Computed values

AFQMC on the volume (against r²SCAN) run on MgSc₂O₄ (#227) finished: volume correction ΔV/V from AFQMC = -0.2 %